Simulation summary

PdTe (palladium monotelluride) in Fm-3m; LDA; formation energy -0.3 eV/atom [experiment: PdTe (P63/mmc): formation enthalpy = -9 kcal/mol, or -0.195 eV/atom (298 K)]
rock-salt InAs in Fm-3m, -4.5% uniaxial strain along [110]; optB88-vdW; lowest optical phonon at the zone centre (negative if imaginary) 100.5 cm⁻¹
YCu5(10-10) (P6/mmm)/TiO2(101) (I4_1/amd); r2SCAN+rVV10 (remark: this method failed a lab check: work of separation); work of separation 1.92 J/m²
BiYO3 in R3c, Fe at the Y position; HSE06 (remark: further charges may be stable); transition level above valence band (+2/+1) 0.29 eV; transition level below conduction band (+2/+1) 4.01 eV; transition level above valence band (+1/0) 0.32 eV; transition level below conduction band (+1/0) 3.98 eV; transition level above valence band (0/-1) 2.67 eV; transition level below conduction band (0/-1) 1.63 eV
Sn3O4 (tritin tetraoxide) in P4_2/mbc, S at the O position, Wyckoff position 8h (0.1, 0.62, 0), at the chemical potential limit most favourable to the defect; r2SCAN with HSE06 band edges; formation energy with Fermi level in mid gap 1.05 eV
Al8SrNa7O15N(11-1) slab in P1; r2SCAN (remark: perhaps lowered by a distortion); surface energy 1.5 J/m2
RhF4 in P21/c; r2SCAN+rVV10; exfoliation energy 18.0 meV/Å²; exfoliation energy 45 meV/atom; layer ionisation energy 8.78 eV; layer electron affinity 8.60 eV
ordered Cd0.5Zn0.5GeAs2 in I-4; r2SCAN; electronic permittivity by r2SCAN 14.61
Au4Cu3Mg in Pmma; r2SCAN; interband ε2 (3 eV) 7.7; interband ε2 (5 eV) 4.4
AlScTeO6 in P-31c, Mg at the Sc position; r2SCAN with HSE06 band edges (remark: further charges may be stable); transition level above valence band (0/-1) 1.29 eV; transition level below conduction band (0/-1) 4.01 eV
KGeO3 in P4mm; SevenNet-0 (machine-learned potential); formation energy -1.4 eV/atom
film of Si3Ge(110) (P-4m2) [diamond structure (100)] on Si(100) (Fd-3m), fit 2; HSE06 (remark: not checked against measurements); valence offset (film less substrate) 0.24 eV; conduction offset (film less substrate) -0.05 eV [experiment: the interface of Si with Si0.75Ge0.25: conduction band offset = 0 eV (in size, film, strained, on unstrained Si (y = 0), error 60 meV, in situ x-ray photoemission); the interface of Si0.75Ge0.25 with Si: valence band offset = 0.13 eV (Si0.75Ge0.25's edge is the higher)]